DFT results

Calculations on La₂O₂Te [I4/mmm] with r2SCAN+D4 yield a unit cell volume of 222.2 Å³ and a number of atoms in the cell of 10.

With PBEsol, we obtain for MnNi₂ [Pnma] a unit cell volume of 129.5 Å³ and a number of atoms in the cell of 12.

With r²SCAN, we obtain for C₃Si₂ [Imm2] a unit cell volume (20 atoms) of 190.6 Å³.

With SevenNet-0 (machine-learned potential), we obtain for In3GaP2As2 [Fmm2] a unit cell volume of 840.6 Å³, a number of atoms in the cell of 32 and a volume per atom of 26.27 Å³.